Calculated properties

a-SiO₂/largely crystalline HfO₂ with a layer of (Zr,Ta)O_x, Zr:Ta = 75:25 / r²SCAN with HSE06's opening (remark: a learned potential made the glass) / calculated VBM-to-CBM gap of the slab: 4.919 eV
film of Fd-3m ZnGa₂O₄(100) on I4₁/amd Mo₂N(001) / r²SCAN+rVV10 (remark: this method missed its lab check) / out-of-plane static dielectric constant of the film: 10.4